zinc-blende cadmium(II) telluride (space group F-43m), nearest-neighbor As_Te–V_Cd pair | HSE06 (remark: the host may rearrange around As_Te–v_Cd(-1); As_Te–v_Cd can rearrange into a lower defect) | M_tot (q = -1) 0 Bohr magnetons
monoclinic hafnium(IV) oxide, nearest-neighbor F_O–Lu_Hf pair | HSE06 | M_tot (q = +1) 1 Bohr magnetons | M_tot (q = 0) 0 Bohr magnetons | M_tot (q = -1) 1 Bohr magnetons